DFT results

* quartz (SiO2) in P3_221, O vacancy (VO): DFT-HSE06 (remark: shallow levels aren't counted) highest stable charge state 2 e, most negative stable charge state -1 e
* B4 ZnO, H-N pair (H_i–N_O): DFT-HSE06 (remark: N_O–H_i(+4) may not be converged; shallow levels aren't counted) highest stable charge state 4 e